First-principles data

With r2SCAN, we obtain for La3Ag3Al2 [P21/m] (remark: the magnetic order is undecided) a maximum magnetic moment on an individual atom of 0.15 μB, a volume magnetization μ_0M of 0.02 T and an absolute value of the spin polarization at E_F of 4 %.
Calculations on vanadium replacing gallium in Sr5Ga6O14 [P21/c] with r2SCAN, against HSE06's band edges yield a donor energy level below the bottom of the conduction band of 1.23 eV and a deepest defect level measured from the nearest band edge of 2.28 eV.
Calculations on monoclinic BaBiO3 [C2/m] with r2SCAN yield an electron effective mass m_n* (density of states) of 0.32 m₀, an effective conduction band density of states (300 K) of 4.5e+18 cm⁻³, a CB1–CB2 separation of 4.21 eV, a hole effective mass of 0.67 m₀, a m*_DOS,h of 2.8 m₀ and an effective density of states for holes at T = 300 K of 1.1e+20 cm⁻³.
With r2SCAN+U, we obtain for CuNiF4 [Cmmm] a formation energy from the elements of -2.05 eV atom⁻¹.
With HSE06, we obtain for Na4LiOsO6 [C2/m] a largest sphere-integrated Os moment magnitude of 0.42 μB.
With r2SCAN+rVV10 shifted to the HSE06 gap, we obtain for CuPt-ordered In2AsP [R3m] a n_∞ of 3.21, an optical permittivity ε_opt of 10.3, an index of refraction at 589 nm of 3.61, a long-wavelength Δn of 0.012, an optical birefringence at 589 nm of 0.015 and a direct-transition absorption onset at α = 1 × 10⁴ cm⁻¹ of 0.92 eV.
Calculations on a-Si0.8La0.08Mg0.06Ti0.06O1.9 with HSE06 (remark: a learned potential made the glass) yield a calculated band gap including tail states of 4.710 eV.
Calculations on TiNbAl6 [P4/mmm] with r2SCAN yield an orbital-resolved DOS at E_F for Ti 3d (eV⁻¹ per Ti atom) of 0.84, an orbital-resolved DOS at E_F for Nb 4d (eV⁻¹ per Nb atom) of 0.66 and an orbital-resolved DOS at E_F for Al 3p (eV⁻¹ per Al atom) of 0.079.
Calculations on hole-type charge carriers in RbAsO2 [Pbcm] with r2SCAN with spin–orbit coupling (remark: The holes are so heavy that they may hop rather than move in bands, which the calculation assumes) yield a thermopower at 600 K for a doping level of 1e+18 cm⁻³ of 823 μV/K, a thermopower at 600 K for a doping level of 1e+19 cm⁻³ of 625 μV/K, a thermopower at 600 K for a doping level of 1e+20 cm⁻³ of 426 μV/K and a thermopower at 600 K for a doping level of 1e+21 cm⁻³ of 230 μV/K.
Calculations on Na5AgAs2 [C2/m] with PBEsol+D3 yield a volume per atom of 22.6 A^3/atom.
Calculations on Ti2W3O12 [Pbcn] (at the lattice parameters of In2W3O12) with HSE06 yield a calculated band-gap energy of 1.90 eV.
Calculations on GdBi5Ge6Te15 [P31m] with r2SCAN+rVV10 yield a D_calc of 7.00 g/cm³, an E_hull (compound itself excluded from the hull) of 45 meV per atom and an atomisation energy per atom of 3.20 eV atom⁻¹.
With r2SCAN, we obtain for Ti3Pt4In [Pmma] an orbital-resolved DOS at E_F for Ti 3d (eV⁻¹ per Ti atom) of 1.03, an orbital-resolved DOS at E_F for Pt 5d (eV⁻¹ per Pt atom) of 0.26, an orbital-resolved DOS at E_F for In 5s (eV⁻¹ per In atom) of 0.022 and an orbital-resolved DOS at E_F for In 5p (eV⁻¹ per In atom) of 0.21.
With r2SCAN+rVV10, we obtain for Cs3Ce2ThTe6 [C2/m] a magnitude of the spin contribution to the cerium magnetic moment in the presence of SOC of 1.17 μB.
Calculations on CH4N2Se [P4/nmm] with HSE06+D3 yield an average electron effective mass of 0.73 m₀.
Calculations on MgZn3Ge4O12 [C2] with HSE06 (remark: doubtful: it includes the strain energy of another functional's geometry) yield an alloy formation enthalpy from the C2/c parent compounds MgGeO3 and ZnGeO3 of -1.918 meV per atom.